Simulation summary

With PBEsol, we obtain for Hg2 Mg2 Se3 Te1 (P-4m2) (-1.6% (100) biaxial strain) a min. optical phonon freq. at Γ (imag. as negative) of 13.05 1/cm. Calculations on Ga4 In1 P2 Sb3 (I-4m2) with PBEsol yield a min. optical phonon freq. at Γ (imag. as negative) of 44.20 1/cm. With HSE06, we obtain for Fr2 Ga2 O1 P2 (C2/m) (lattice parameters set to Fr2Ga2As2O values) a min. optical phonon freq. at Γ (imag. as negative) of 33.35 1/cm. Calculations on Al1 Cu1 Mg2 Se4 (I-42m) (-3% (100) biaxial strain) with PET-OMAD-S (machine-learned potential) yield a min. optical phonon freq. at Γ (imag. as negative) of 54.46 1/cm. With r²SCAN, we obtain for Mg1 Pb3 Se2 Te2 (R3m) a min. optical phonon freq. at Γ (imag. as negative) of 35.55 1/cm. With HSE06, we obtain for Ca1 Li1 Sb1 (I4/mmm) a min. optical phonon freq. at Γ (imag. as negative) of 65.64 1/cm. Calculations on F2 H5 N1 (Imm2) with rVV10 yield a min. optical phonon freq. at Γ (imag. as negative) of 102.9 1/cm. Calculations on Co1 In1 Si1 (P21/m) (+3% (010) biaxial strain) with HSE06 yield a min. optical phonon freq. at Γ (imag. as negative) of 105.5 1/cm. Calculations on C1 Nb2 Si1 (P63/mmc) with HSE06 yield a min. optical phonon freq. at Γ (imag. as negative) of 115.8 1/cm. Calculations on 3R-tantalum(IV) selenide (at 4 gigapascals) with rVV10 yield a min. optical phonon freq. at Γ (imag. as negative) of 137.1 1/cm. With PBEsol, we obtain for Be1 Cd3 S1 Te3 (Cm) a min. optical phonon freq. at Γ (imag. as negative) of 43.36 1/cm. With r²SCAN, we obtain for hexagonal perovskite Ba5Ta4O15 a min. optical phonon freq. at Γ (imag. as negative) of 66.38 1/cm.